When tetragonal MgRbAs (space group No. 129) is calculated with DFT (PBEsol), the average volume per atom is 28.2 Å³ per atom.
When tetragonal MoHf<sub>5</sub>Si<sub>4</sub> (201) (space group No. 83) is calculated with r2SCAN meta-GGA (remark: on (201), with the saddle 1.00 eV below the gas), the activation barrier E<sub>a</sub> for dissociative adsorption of H<sub>2</sub>O(g) calculated with the r2SCAN functional is 0.00 eV.
We ran r2SCAN meta-GGA on orthorhombic Sc<sub>4</sub>O<sub>4</sub>Se<sub>3</sub> (space group No. 38) (remark: has imaginary modes) and found that its clamped-ion dielectric permittivity ε(∞) is 11.5, its optical refractive index is 3.39, its refractive index anisotropy (Δn) is 2.162, its normal-incidence reflectance below the band gap is 0.296, its electronic polarizability is 31.2 Å³ per formula unit and its largest ω<sub>LO</sub> among the polar modes is 596 cm-1.
When the Si<sub>i</sub> defect in triclinic Tl<sub>2</sub>SiS<sub>3</sub> (space group No. 2) (growth conditions giving the lowest defect formation energy) is calculated with r2SCAN+rVV10 with HSE06 band edges (remark: further charges may be stable), the E<sub>form</sub> (E<sub>F</sub> at midgap) is 2.35 eV.
When K2TlGdI6 (space group C2) is calculated with r2SCAN+rVV10, with HSE06's ε∞, the ω<sub>max</sub>(Γ) with LO–TO splitting is 152 cm-1.
We ran r2SCAN meta-GGA on KPr2TaO6 (space group C2/m) and found that its principal EFG component V<sub>zz</sub> at the K site is 2.23 ×10²¹ V/m², its quadrupole asymmetry parameter for potassium is 0.59, its magnitude of the K quadrupole coupling constant is 3.26 MHz, its highest-frequency K NQR line is 1.72 MHz, its principal EFG component V<sub>zz</sub> at the Ta site is 22.5 ×10²¹ V/m² and its quadrupole asymmetry parameter for tantalum is 0.08.
We ran r2SCAN meta-GGA on orthorhombic Cu<sub>4</sub>LaSr (space group No. 47) and found that its modulus of rigidity (G) is 17.5 GPa, its Young's modulus (Y) is 48.0 GPa, its Poisson coefficient is 0.37, its D<sub>calc</sub> is 6.25 g/cm³, its bulk modulus B is 58.9 GPa and its universal anisotropy index A^U is 0.14.
We ran HSE06+D3 on cubic krypton (space group No. 229) and found that its calculated band gap is 8.64 eV. As measured, Kr (solid, Fm-3m) has a band gap of 11.7 eV (20 K, optical absorption).
We ran r2SCAN meta-GGA on cubic PtFe<sub>4</sub>W (100) (space group No. 216) (terminated by half a plane of Pt, with 2 Fe beneath) and found that its work function is 4.58 eV.
When the neutral Nb<sub>Ta</sub> defect in tetragonal Co<sub>2</sub>Ru<sub>4</sub>NbTa (space group No. 123) (32-atom supercell) is calculated with r2SCAN meta-GGA, the density of states within about 0.4 eV of the Fermi energy is 1.005 states/eV per atom.
We ran r2SCAN meta-GGA on orthorhombic RhCoMg<sub>2</sub>As<sub>2</sub> (space group No. 72) and found that its maximum spin moment within an atomic sphere is 1.31 μ_B.
When Zr2VN3 (space group Immm) is calculated with PBEsol+DMFT at 600 K with a fixed double counting, the magnetic-ion character at the poorer band edge in DMFT, set to 0 if gapless or if a wide band determines the gap is 0.00 %.
When tetragonal ZnAg<sub>2</sub> (space group No. 139) is calculated with r2SCAN meta-GGA (remark: metallic, and in good metals electrons carry most of the heat), the ratio of bulk to shear moduli (K/G) is 3.96, the speed of sound (longitudinal) is 3.82 km s⁻¹, the transverse sound velocity is 1.66 km s⁻¹, the average sound velocity is 1.87 km s⁻¹, the T<sub>Debye</sub> is 221 K and the theoretical minimum κ<sub>L</sub> is 0.62 W/m·K.
We ran r2SCAN meta-GGA on wurtzite AlP (space group P63mc) and found that its largest ω<sub>LO</sub> among the polar modes is 498 cm-1. Measurements on AlP (zincblende, F-43m) find a zone-centre LO phonon of 62.1 meV.
We ran r2SCAN+rVV10 on SbH3F8 (space group P21) and found that its 2p orbital population per F atom (occupied states) is 5.6 and its VBM-referenced center of mass of the occupied F 2p partial DOS is -1.95 eV.
We ran r2SCAN meta-GGA on SrIrSn2Ge (space group I4mm) and found that its average volume per atom is 23.9 Å³ per atom.